DFT results

tetragonal thorium oxysulfide (001) on top of cubic silicon(100) | r²SCAN+rVV10 | d$_{min}$ (film–substrate) 2.25 Å | interface dipole -0.364 eV
orthorhombic nickel monosilicide (001) on top of orthorhombic ScAlN$_2$(010) [wurtzite (10-10)] | r²SCAN+rVV10 | d$_{min}$ (film–substrate) 1.78 Å | interface dipole 2.50 eV
Pm-3m HfRu(110) on R3m MoS2(0001) | r²SCAN+rVV10 | d$_{min}$ (film–substrate) 2.30 Å | interface dipole -0.489 eV
orthorhombic dicobalt silicide (001) on top of cubic magnesium sulfide (100) | r²SCAN+rVV10 | d$_{min}$ (film–substrate) 2.28 Å | interface dipole 1.14 eV
monoclinic CuAl(10$\bar{1}$) on top of rhombohedral RbLuS$_2$(10$\bar{1}$1) | r²SCAN+rVV10 | d$_{min}$ (film–substrate) 2.34 Å | interface dipole 2.41 eV
Fm-3m VN(100) on Pm-3m BaZrO3(100) | r²SCAN+rVV10 | d$_{min}$ (film–substrate) 2.14 Å | interface dipole 0.986 eV
Im-3m Cs(111) on P63/mmc Na3P(0001) | r²SCAN+rVV10 | d$_{min}$ (film–substrate) 3.58 Å | interface dipole 0.38 eV
α-MoB(001) on top of orthorhombic AlGaN$_2$(010) [wurtzite (10-10)] | r²SCAN+rVV10 | d$_{min}$ (film–substrate) 1.51 Å | interface dipole 0.151 eV
Fd-3m MgCu2(111) on R-3m GeSb2Te4(0001) | r²SCAN+rVV10 | d$_{min}$ (film–substrate) 2.65 Å
fcc aluminum(110) on top of trirutile magnesium bismuthate (110) | r²SCAN+rVV10 | d$_{min}$ (film–substrate) 1.69 Å | interface dipole -2.71 eV
Fm-3m YB12(111) on R-3c Al2O3(01-12) | r²SCAN+rVV10 | d$_{min}$ (film–substrate) 1.47 Å
tetragonal PaAs$_2$(001) on top of rock-salt nickel oxide (100) | r²SCAN+rVV10 | d$_{min}$ (film–substrate) 2.43 Å | interface dipole 1.05 eV
P4/mbm Hf3Ge2(100) on Cmc21 Mg2PN3(100) | r²SCAN+rVV10 | d$_{min}$ (film–substrate) 2.04 Å | interface dipole 1.25 eV
tetragonal Si$_3$Ge(110) [diamond structure (100)] on top of orthorhombic Ba$_3$P$_4$(010) | r²SCAN+rVV10 | d$_{min}$ (film–substrate) 2.34 Å | interface dipole 2.34 eV
cubic yttrium hexaboride (110) on top of monoclinic InGa$_3$N$_4$(010) [wurtzite (11-20)] | r²SCAN+rVV10 | d$_{min}$ (film–substrate) 1.48 Å | interface dipole 0.770 eV
tantalum nitride (11$\bar{2}$0) (P$\bar{6}$2m) on top of orthorhombic platinum dioxide (110) | r²SCAN+rVV10 | d$_{min}$ (film–substrate) 1.97 Å